LDA predicts that the Pt-Cd compound PtCd$_{2}$ [No. 225] has a conventional cell volume (12 atoms) of 247.8 Å³ and a volume per atom of 20.65 Å³.
r²SCAN gives the calcium nickel selenide CaNi$_{3}$Se$_{4}$ [No. 44] a conventional cell volume (160 atoms) of 2990 Å³.
r²SCAN gives SrYbIn4 [P-6m2] a unit cell volume of 168.2 Å³ and a number of atoms in the cell of 6.
BEEF-vdW predicts that Rb10CuAuO4Te2 [I4/mmm] has a unit cell volume of 1285 Å³, a number of atoms in the cell of 36 and a volume per atom of 35.69 Å³.
GGA-PBEsol gives the yttrium cobalt phosphide YCo$_{2}$P$_{2}$ [No. 139] a unit cell volume of 133.6 Å³, a number of formula units Z of 2 and a volume per atom of 13.36 Å³.
MACE-MPA-0 (machine-learned potential) gives disodium selenate [No. 63] a cell volume of 412.1 Å³ and a number of formula units Z of 4.
LDA gives calcium carbodiimide [No. 166] a volume of the unit cell (hexagonal axes, 12 atoms) of 164.8 Å³.
GGA-PBEsol gives the zirconium titanium carbide ZrTi$_{5}$C$_{6}$ [No. 123] a unit cell volume of 125.1 Å³, a number of atoms in the cell of 12 and a volume per atom of 10.43 Å³.
PET-OMAD-S (machine-learned potential) gives the barium indium copper sulfide BaInCuS$_{3}$ [No. 63] a volume of the conventional unit cell of 514.8 Å³, a number of formula units Z of 4 and a volume per atom of 21.45 Å³.
GGA-PBEsol gives Be$_{2}$AsN$_{3}$ [No. 36] a unit cell volume (Z = 4) of 208.3 Å³.
OFR2 predicts that the Pt-Cu compound PtCu [No. 99] has a conventional cell volume of 79.69 Å³ and a number of atoms in the cell of 6.
MACE-MPA-0 (machine-learned potential) predicts that VCu3 [Pm-3m] has a unit cell volume (4 atoms) of 51.03 Å³.